First-principles data

HSE12s gives the (100) surface of SrZn2AlSi in I4mm (4.2 Å film) (remark: doubtful: it includes the strain energy of another functional's geometry) an E_surf of 0.93 J/m^2.